| Compound | Symmetry | Case | Theory | Remark | Result |
|---|---|---|---|---|---|
| tetragonal BaLa2S4 | No. 122 | at 300 K | r2SCAN+rVV10 | - | phononic part of the thermal conductivity for heat flow along the crystallographic a axis 1.9 W/(m·K); lattice thermal conductivity κl in the b direction 1.9 W/(m·K); κph ∥ c 2.0 W/(m·K) |
| SrHfO3 (001) (Pnma)/Si3N4 (10-10) (P31c) | - | - | r2SCAN+rVV10 with HSE06 band edges | - | valence band lineup (film measured from the substrate) -2.37 eV; conduction band lineup (film measured from the substrate) -2.77 eV |
| Ba3CaSbTe2Cl | Immm | - | DFT-HSE06 | doubtful: the cell and its end members may not have kept one structure | mixing energy relative to Ba4SbTe2Cl and Ca4SbTe2Cl in the I4/mmm structure 38.65 meV per atom |
| orthorhombic Ca2LaRh2 | No. 71 | - | DFT-r2SCAN | - | mean atomic volume 25 Å³ per atom |
| monoclinic LaHf5N4 | No. 12 | - | DFT-r2SCAN | - | ρ 11.89 g/cm³; mean nearest-neighbour (NN) spacing 2.207 angstrom; lattice parameter along the a axis 14.02 angstrom; b-axis length 3.282 angstrom; c-axis length 6.840 angstrom; lattice parameter β (conventional cell) 105.1 deg |
| Sr2PdF6 | Cmce | - | DFT-r2SCAN | - | E_hull 1 meV per atom; E_coh 4.74 eV/atom; ρ 4.70 g/cm³ |
| Zn2GeTe4 | I-42m | (102) surface | r2SCAN+rVV10 | - | specific surface energy 0.5 J/m^2 |
| Pt3Ge | I4/mcm | - | DFT-r2SCAN | - | enthalpy of formation -0.3 eV/atom |
| amorphous Si52Sr38B10 oxide | - | - | r2SCAN+rVV10 | a learned potential made the glass | average bond length d_avg 2.111 angstrom; formation energy -3.105 eV/atom |
| Ba4As2S | I-42d | electrons | HSE06 + SOC | - | peak relaxation-time-normalized power factor at room temperature 6.2 ×10¹⁰ W/(m K² s); peak relaxation-time-normalized power factor at 600 K 17 ×10¹⁰ W/(m K² s); peak relaxation-time-normalized power factor at 900 K 26 ×10¹⁰ W/(m K² s) |
| LiK2BiF6 | R-3 | - | DFT-PBEsol | without LO-TO splitting | highest-frequency Γ mode without LO–TO splitting 455 cm⁻¹ |
| orthorhombic Pd3CuGa | No. 65 | - | DFT-r2SCAN | - | mean atomic volume 14 Å³ per atom |
| Nd3Cu4Ge4 | Immm | - | DFT-r2SCAN | - | zz component of the Cu electric-field-gradient tensor in its principal axis system -1.79 ×10²¹ V/m²; asymmetry parameter of the electric field gradient at Cu 0.62; absolute value of the nuclear quadrupole coupling constant of copper 9.51 MHz; highest-frequency Cu NQR line 5.05 MHz |
| amorphous Sc–Ta–O (16.7 at.% Sc, 16.7 at.% Ta and 66.7 at.% O) | - | - | r2SCAN+rVV10 | a learned potential made the glass | harmonic phonon specific heat at 100 K 0.149 kJ/(kg K); harmonic phonon specific heat at 150 K 0.233 kJ/(kg K); harmonic phonon specific heat at 200 K 0.298 kJ/(kg K); harmonic phonon specific heat at 250 K 0.347 kJ/(kg K); harmonic phonon specific heat at room temperature 0.383 kJ/(kg K); harmonic phonon specific heat at 400 K 0.430 kJ/(kg K) |
| Mg3InSn2 | Cmmm | - | DFT-r2SCAN | - | shear elastic modulus 13.2 GPa; E 36.3 GPa; Poisson's ratio σ 0.38; ρ 5.08 g/cm³; hydrostatic bulk modulus 49.6 GPa; elastic anisotropy (universal index) 1.1 |
| orthorhombic Ba2ZnBiSb | No. 36 | - | HSE06 + SOC | - | intrinsic Seebeck coefficient at room temperature -144 μV K⁻¹; intrinsic Seebeck coefficient at 600 K -74 μV K⁻¹; intrinsic Seebeck coefficient at 900 K -41 μV K⁻¹ |
| rhombohedral K4Rh3IrS8 | No. 166 | - | DFT-r2SCAN | - | average Bader volume per K atom 19.6 Å^3; average Bader volume per Rh atom 15.1 Å^3; average Bader volume per Ir atom 16.9 Å^3; average Bader volume per S atom 22.4 Å^3 |
| monoclinic RhPt5 | No. 12 | - | DFT-r2SCAN | - | maximum local magnetic moment 1.04 Bohr magnetons; μ_0M_s 0.37 T; abs((N_↑ − N_↓)/(N_↑ + N_↓)) at EF 10 %; min(E_non-FM) − EFM 50 meV per magnetic atom |
| Ni4Mg3In5 | P-43m | - | DFT-r2SCAN | - | ρ 6.382 g/cm³; mean nearest-neighbour (NN) spacing 2.643 angstrom; lattice parameter along the a axis 6.122 angstrom; avg. NN distance at the Ni site (8 neighbors) 2.651 angstrom |
| arsenopyrite-type FeSbS | - | Fe monovacancy (V_Fe) | r2SCAN with HSE06 band edges | further charges may be stable | PL band width W(300 K) for hole capture by the 0 state 0.18 eV |
| Ba2ScVO6 | Fm-3m | - | DFT-r2SCAN | - | root-mean-square displacement of Ba along one axis at 0 K 0.035 angstrom; root-mean-square displacement of Sc along one axis at 0 K 0.046 angstrom; root-mean-square displacement of V along one axis at 0 K 0.042 angstrom; root-mean-square displacement of O along one axis at 0 K 0.058 angstrom |
| tetragonal MnPt9Sn2 | No. 123 | - | DFT-r2SCAN | - | ρ × λ (worst axis) 22.8 ×10⁻¹⁶ Ω m²; degree of spin polarization of the current 26 % |
| MgIn2As2 | P63/mmc | (0001) surface, 8.6 Å film | DFT-PBEsol | - | density of electronic states g(E) within roughly 0.2 eV on either side of the Fermi level 0.691 states/eV per atom |
| triclinic C15H18ClNO | No. 2 | - | r2SCAN+rVV10 | - | absolute value of the nuclear quadrupole coupling constant of nitrogen 6.76 MHz; highest-frequency N NQR line 6.21 MHz; zz component of the Cl electric-field-gradient tensor in its principal axis system 34.1 ×10²¹ V/m²; asymmetry parameter of the electric field gradient at Cl 0.15; absolute value of the nuclear quadrupole coupling constant of chlorine 67.3 MHz; highest-frequency Cl NQR line 33.8 MHz |